{"formula": "Mg2BaO3", "sg": "Immm, #71", "case": "holes", "xc": "HSE06+SOC", "thermopower at 900 K for a doping level of 1e+18 cm⁻³ [uV/K]": 789, "thermopower at 900 K for a doping level of 1e+19 cm⁻³ [uV/K]": 592, "thermopower at 900 K for a doping level of 1e+20 cm⁻³ [uV/K]": 399, "thermopower at 900 K for a doping level of 1e+21 cm⁻³ [uV/K]": 236}
{"formula": "K3RuO3", "sg": "Cmcm", "xc": "r²SCAN", "calculated smallest valence-to-conduction band separation at the same k-point [eV]": 1.08}
{"formula": "NiCoSi4", "sg": "R-3m, #166", "xc": "r2SCAN with the coupling to phonons", "r2SCAN electronic specific heat coefficient γ, including any spin-orbit correction [mJ/(mol K²)]": 2.89}
{"formula": "CeSbN", "sg": "P4/nmm, #129", "xc": "r²SCAN", "shortest Ce–N distance [Å]": 2.30, "Sb–Sb nearest-neighbor distance [Å]": 3.05}
{"formula": "AcCl3", "sg": "P63/m", "case": "interstitial Cu", "xc": "HSE", "remark": "further charges may be stable", "E(2+/+) - E_VBM [eV]": 1.14, "E_CBM - E(2+/+) [eV]": 5.23, "E(+/-) - E_VBM [eV]": 5.57, "E_CBM - E(+/-) [eV]": 0.80}
{"formula": "amorphous lanthanum-hafnium-oxygen (18.2 at.% La, 18.2 at.% Hf and 63.6 at.% O)", "case": "carbon replacing oxygen, mean over sites", "xc": "HSE", "remark": "this method failed its lab check; a learned potential made the glass", "U_eff = E(q+1) + E(q−1) − 2E(q) at q = +1 [eV]": 0.49, "U_eff = E(q+1) + E(q−1) − 2E(q) at q = 0 [eV]": 0.23, "U_eff = E(q+1) + E(q−1) − 2E(q) at q = -1 [eV]": -0.24}
{"formula": "CsSmCdSe3", "sg": "Cmcm", "xc": "r²SCAN", "lattice thermal conductivity along the a axis at 300 K from the Boltzmann transport equation with r2SCAN [W m-1 K-1]": 1.56, "lattice contribution to the thermal conductivity along b at 300 K (Boltzmann transport, r2SCAN meta-GGA) [W m-1 K-1]": 0.39, "r2SCAN BTE lattice thermal conductivity along c at 300 K [W m-1 K-1]": 0.94, "mean free path above which phonons carry half of the heat at 300 K (Boltzmann transport, r²SCAN) [nm]": 8.4, "average LTC at 300 K excluding isotope scattering, from r2SCAN Boltzmann transport calculations [W m-1 K-1]": 0.98, "four-phonon scattering fraction for heat-carrying modes at 300 K from the Boltzmann transport equation with r2SCAN [%]": 20.0}
{"formula": "Au3Mn2", "sg": "I4/mmm, #139", "case": "+3% biaxial strain in the (001) plane, other dimensions held", "xc": "LDA", "net magnetic moment μ [μ_B/atom]": 1.59}
{"formula": "Al3AuRh2Zr3", "sg": "P-62m, #189", "xc": "r²SCAN", "real part ε1 of the complex permittivity for 633 nm light": 1.9, "ε2 at 633 nm": 25}
{"formula": "TaGaBi2O7", "sg": "Imma, #74", "xc": "r²SCAN", "shortest Ta–O distance [Å]": 1.98, "shortest Ga–O distance [Å]": 2.01, "shortest Bi–O distance [Å]": 2.23}
{"formula": "PtNi4La", "sg": "F-43m, #216", "xc": "r²SCAN", "maximum atomic magnetic moment μ_max [μ_B]": 0.60, "μ_0M_s [T]": 0.30, "unsigned degree of spin polarisation at EF [%]": 66, "min(E_non-FM) − EFM [meV per magnetic atom]": 13}
{"formula": "CaSr2O3", "sg": "Fddd, #70", "xc": "r²SCAN", "net magnetic moment μ [μ_B/atom]": 0.00}